First-principles data

formula & functional & remark & result \\
\hline
MoTe₂ monolayer/TiN (110) & r²SCAN+rVV10 with HSE06 band edges & this method failed a lab check: a barrier's change between two contacts, against spectra & electron barrier 0.357 eV; hole barrier 1.02 eV \\
orthorhombic PtGe₂ (010) on a rhombohedral InGaZnO₄ (112̄0) substrate & r²SCAN+rVV10 with HSE06 band edges & this method failed a lab check: a barrier's change between two metals on one substrate & electron barrier 0.12 eV; hole barrier 2.87 eV \\
cubic CoSi₂ (110) on a tetragonal HgCdTe₂ (112) [zincblende (110)] substrate & r²SCAN+rVV10 with HSE06 band edges & this method failed a lab check: a barrier's change between two metals on one substrate & electron barrier -0.190 eV; hole barrier 0.623 eV \\
orthorhombic LaRh (111) on a rhombohedral CuGaO₂ (011̄2) substrate & r²SCAN+rVV10 with HSE06 band edges & this method failed a lab check: a barrier's change between two metals on one substrate & electron barrier 0.64 eV; hole barrier 1.80 eV \\
hexagonal ScB₂ (112̄0) on an orthorhombic TlF (100) substrate & r²SCAN+rVV10 with HSE06 band edges & this method failed a lab check: a barrier's change between two metals on one substrate & electron barrier 0.476 eV; hole barrier 3.02 eV \\
body-centered cubic Na (110) on a tetragonal CuBSe₂ (101) substrate & r²SCAN+rVV10 with HSE06 band edges & this method failed a lab check: a barrier's change between two metals on one substrate & electron barrier 1.34 eV; hole barrier 1.01 eV \\
AlP (001) contacted by Ti₃Ir & r²SCAN with HSE06 band edges & this method failed its lab check & electron barrier 0.24 eV; hole barrier 2.02 eV \\
Pm-3m LaMg(100) on P4mm PbTiO3(100) & r²SCAN+rVV10 with HSE06 band edges & this method failed a lab check: a barrier's change between two metals on one substrate & electron barrier 0.18 eV; hole barrier 2.68 eV \\
Rh2Si on Si(110), with segregated Y & r²SCAN with HSE06 band edges & this method failed its lab check & electron barrier 0.55 eV; hole barrier 0.57 eV \\
I4/m Hf5Te4(100) on R-3 ZnTiO3(10-14) & r²SCAN+rVV10 with HSE06 band edges & this method failed a lab check: a barrier's change between two metals on one substrate & electron barrier 0.59 eV; hole barrier 4.17 eV \\
SiGe (100) contacted by Sr & r²SCAN with HSE06 band edges & - & electron barrier 0.597 eV; hole barrier 0.437 eV \\
interface between CuZn (110) and BeAl₂O₄ (101) & r²SCAN+rVV10 with HSE06 band edges & - & electron barrier 4.46 eV \\
antifluorite Ir₂P (110) on a pyrochlore-type La₂Zr₂O₇ (110) substrate & r²SCAN+rVV10 with HSE06 band edges & this method failed a lab check: a barrier's change between two metals on one substrate & electron barrier 2.29 eV; hole barrier 3.25 eV \\
Sc5Si3 on Si(111), with segregated O & r²SCAN with HSE06 band edges & this method failed its lab check & electron barrier 0.28 eV; hole barrier 0.84 eV \\
hexagonal Cr₂AlC (101̄0) on a wurtz-stannite AgCd₂GaS₄ (010) substrate & r²SCAN+rVV10 with HSE06 band edges & this method failed a lab check: a barrier's change between two metals on one substrate & electron barrier 0.549 eV; hole barrier 1.68 eV \\
a-Nb₀.₈Ti₀.₂O₁.₄₆N₀.₆₃/4H-SiC interface & r²SCAN with hybrid band edges & a learned potential made the glass; this method failed a lab check: barrier for electrons & electron barrier -0.852 eV \\